Simulation summary

Ca2Pt4CuP3 in P-4m2 was studied in r²SCAN, where its states at the Fermi level equals 0.41 per eV per atom. WFe4Ru in F-43m, #216 was studied in r²SCAN, where its states at the Fermi level equals 1.03 per eV per atom. Within r²SCAN, Sc2Pt3Al9 in C2/c, #15 is found to have a states at the Fermi level of 0.26 per eV per atom. BaAg2Zn in R-3m, #166 was studied in r²SCAN, where its states at the Fermi level equals 0.49 per eV per atom. Within r2SCAN+rVV10, Y4CuTe3 in Cmmm, #65 is found to have a states at the Fermi level of 0.71 per eV per atom. Within r²SCAN, ZrPTe in Immm, #71 is found to have a states at the Fermi level of 0.076 per eV per atom. Within r²SCAN, ordered Ta0.5Nb0.5Mo2 in Cmmm, #65 is found to have a states at the Fermi level of 0.41 per eV per atom. CaLa4Al2 in R-3m, #166 was studied in r²SCAN, where its states at the Fermi level equals 0.73 per eV per atom. Hf2VFeAl2 in Amm2, #38 was studied in r²SCAN, where its states at the Fermi level equals 0.69 per eV per atom. Within r2SCAN+rVV10, IrTe2S6 in C2/m is found to have a states at the Fermi level of 0.20 per eV per atom. Within r²SCAN, TaAlGe in C2/c is found to have a states at the Fermi level of 0.30 per eV per atom. Pd4Pt5Zn in P4/mmm was studied in r²SCAN, where its states at the Fermi level equals 1.44 per eV per atom. Within r²SCAN, Ni8PtP2 in Cm, #8 is found to have a states at the Fermi level of 0.78 per eV per atom. Within r²SCAN, Mg4Pd3In8 in P-4m2, #115 is found to have a states at the Fermi level of 0.36 per eV per atom. Y2Al3 in Fdd2, #43 was studied in r²SCAN, where its states at the Fermi level equals 0.72 per eV per atom. Within r²SCAN, Ca3Pd3In in Cmcm is found to have a states at the Fermi level of 0.44 per eV per atom. Within r2SCAN+rVV10, Y4SbSe2 in Cmcm, #63 is found to have a states at the Fermi level of 0.55 per eV per atom. Within r²SCAN, BaIr2Si2 in Fddd, #70 is found to have a states at the Fermi level of 0.52 per eV per atom. Ir2NbGa in I4/mmm, #139 was studied in r²SCAN, where its states at the Fermi level equals 0.23 per eV per atom. Within r2SCAN+rVV10, Sr2Sc2Bi2S in I4/mmm, #139 is found to have a states at the Fermi level of 0.69 per eV per atom. Within r2SCAN+U+rVV10, V3ICl7 in P3m1, #156 is found to have a states at the Fermi level of 0.31 per eV per atom. InHf4N3 in P63/mmc, #194 was studied in r²SCAN, where its states at the Fermi level equals 0.22 per eV per atom. Sc3RhCu2 in P-3m1, #164 was studied in r²SCAN, where its states at the Fermi level equals 0.62 per eV per atom. ZrTi5C6 in C2/m, #12 was studied in r²SCAN, where its states at the Fermi level equals 0.13 per eV per atom.